hybrid DFT (HSE06) run on Mn4CrS8 (R-3m) finished: calculated gap of one spin = 1.89 eV
r2SCAN+rVV10 run on monoclinic P₂O₃ (P2₁, No. 4) finished: mean electron effective mass = 1.40 m_e
r2SCAN on a learned potential's paths run on orthorhombic LaInO₃, lanthanum diffusion via vacancies, ion charge: 3, path: the easiest finished: migration barrier = 3.02 eV
DFT (r2SCAN) run on monoclinic La₂YScS₆ (P2₁/c, No. 14), at a temperature of 600 K finished: lattice thermal conductivity within one 100 nm grain (a) = 0.77 W/(m K), lattice thermal conductivity within one 100 nm grain (b) = 0.91 W/(m K), lattice thermal conductivity within one 100 nm grain (c) = 0.82 W/(m K)
r2SCAN+rVV10 and r2SCAN run on AgBi5S8 (F-43m) finished: elastic constant (C11) = 68.0 GPa, elastic constant (C12) = 53.4 GPa, elastic constant (C44) = 8.8 GPa
DFT (r2SCAN) run on tetragonal BaMgSi (P4/nmm, No. 129) finished: interband ε2 (3 eV) = 16, interband ε2 (5 eV) = 5.1
DFT (r2SCAN) run on Na17Al5O16 (Cm) finished: electron density of states mass = 0.44 m_e, effective density of conduction states at 300 K = 7.2e+18 per cm³, distance to the next conduction band = 0.57 eV, hole mass = 11 m_e, hole density of states mass = 14 m_e, effective density of valence states at 300 K = 1.3e+21 per cm³
DFT (r2SCAN) run on hexagonal Y₃Mg₃RhCuGa (P6̄, No. 174) finished: volume = 21.6 Å³/atom
DFT (PBEsol) run on trigonal MgZn₅S₄Se₂ (P3m1, No. 156), (0001) biaxial strain, ε = +2% finished: lowest optical phonon at the zone centre (negative if imaginary) = 35.00 cm⁻¹, mean electronic relative permittivity = 6.112, long-wavelength refractive index (mean over directions) = 2.472, birefringence (extraordinary less ordinary index) = -0.035
r2SCAN+rVV10 run on tetragonal Ba₃Ag₂ (I4/mmm, No. 139) finished: formation energy = -0.18 eV/atom
DFT (r2SCAN) run on tetragonal Sr₂La₂Fe₈Ge₃Si₅ (P4mm, No. 99) finished: largest atomic moment = 2.63 μB, magnetisation = 0.00 T, size of the spin polarisation at Fermi level = 0.00 %, lead of parallel spins over the best other order = -11 meV per magnetic atom
HISS run on cubic MgScIrNi (F4̄3m, No. 216) (remark: without LO-TO splitting) finished: highest zone-center phonon frequency = 321 cm-1